[r2SCAN with spin–orbit coupling] beta′-As2Te3 (P21/m) (remark: The undoped crystal's own electrons and holes change the coefficient by 10 μV/K or more up to 10¹⁹ per cm³ at 600 K and up to 10²⁰ at 900 K, and the second set's often at heavier doping and lower temperature too. Those values, of which some even have their sign reversed, hang on the gap, and on giving electrons and holes the same relaxation time. r2SCAN usually makes a gap too narrow. In the DFT code and without spin-orbit coupling, HSE06 gives these bands a gap of 0.62 eV): largest principal value of the undoped σ/τ tensor at room temperature = 0.015 ×10¹⁸ per Ω m s, largest principal value of the undoped σ/τ tensor at 600 K = 0.73 ×10¹⁸ per Ω m s, largest principal value of the undoped σ/τ tensor at 900 K = 3.5 ×10¹⁸ per Ω m s, σ/τ (no doping, second principal direction, T = 300 K) = 0.011 ×10¹⁸ per Ω m s, σ/τ (no doping, second principal direction, T = 600 K) = 0.53 ×10¹⁸ per Ω m s, σ/τ (no doping, second principal direction, T = 900 K) = 2.6 ×10¹⁸ per Ω m s
[r2SCAN+U, with faces that a learned potential relaxed and DFT didn't] Na1.5Li1.5CrF6 garnet: E_f (5 nm NP, from slabs relaxed by MLIP, not DFT) = -3.074 eV atom⁻¹